Computed values

Calculations on NiIr5 in Cm with r2SCAN meta-GGA yield a logarithmic derivative of the magnetic moment with respect to volume of 5.06 and a hydrostatic bulk modulus of 334 GPa.
With r2SCAN meta-GGA, we obtain for La2Mn3Cu9As7 in P-6 a logarithmic derivative of the magnetic moment with respect to volume of 0.31 and a hydrostatic bulk modulus of 101 GPa.
With r2SCAN meta-GGA, we obtain for Ti2FeIr2CuAl2 in P-4m2 a logarithmic derivative of the magnetic moment with respect to volume of 4.43 and a hydrostatic bulk modulus of 185 GPa.
Calculations on TiTa3Nb in C2/m with r2SCAN meta-GGA yield a logarithmic derivative of the magnetic moment with respect to volume of 13.4 and a hydrostatic bulk modulus of 176 GPa.
With r2SCAN meta-GGA, we obtain for ScTaFeCo in P4mm a logarithmic derivative of the magnetic moment with respect to volume of 2.05 and a hydrostatic bulk modulus of 141 GPa.
Calculations on Cr2TaSe6 in C2/m with r²SCAN+rVV10 yield a logarithmic derivative of the magnetic moment with respect to volume of 0.36 and a hydrostatic bulk modulus of 32.6 GPa.
Calculations on TiVSn in I4/mmm with r2SCAN meta-GGA yield a logarithmic derivative of the magnetic moment with respect to volume of 3.01 and a hydrostatic bulk modulus of 104 GPa.
Calculations on DyMn4Al8 in I4/mmm with r2SCAN meta-GGA (remark: 4f moments left out) yield a logarithmic derivative of the magnetic moment with respect to volume of 1.44 and a hydrostatic bulk modulus of 96.3 GPa.
Calculations on Sr10FeRu4O20 in I4/m with r²SCAN+U yield a logarithmic derivative of the magnetic moment with respect to volume of 0.05 and a hydrostatic bulk modulus of 140 GPa.
With r²SCAN+U, we obtain for MgNiP2O7 in P-1 a logarithmic derivative of the magnetic moment with respect to volume of -0.04 and a hydrostatic bulk modulus of 38.5 GPa.
With r2SCAN meta-GGA, we obtain for Sr2ZrIrO6 in I4/m a logarithmic derivative of the magnetic moment with respect to volume of 0.16 and a hydrostatic bulk modulus of 177 GPa.
With r2SCAN meta-GGA, we obtain for V5CrGe2 in P-4m2 a logarithmic derivative of the magnetic moment with respect to volume of 7.54 and a hydrostatic bulk modulus of 173 GPa.
As measured, Fe3C (phase not stated) has a bulk modulus of 175 GPa (300 K, zero-pressure value from fit to data up to 73 GPa, compression equation of state). With r2SCAN meta-GGA, we obtain for Fe3C in P6322 a logarithmic derivative of the magnetic moment with respect to volume of 0.85 and a hydrostatic bulk modulus of 200 GPa.
Calculations on Zr8VSn2 in Immm with r2SCAN meta-GGA yield a logarithmic derivative of the magnetic moment with respect to volume of 2.82 and a hydrostatic bulk modulus of 97.0 GPa.
With r²SCAN+U, we obtain for Fe2ScF9 in P-3m1 a logarithmic derivative of the magnetic moment with respect to volume of 0.04 and a hydrostatic bulk modulus of 109 GPa.
Calculations on YAg7F12 in P-1 with r2SCAN meta-GGA yield a logarithmic derivative of the magnetic moment with respect to volume of -0.17 and a hydrostatic bulk modulus of 22.1 GPa.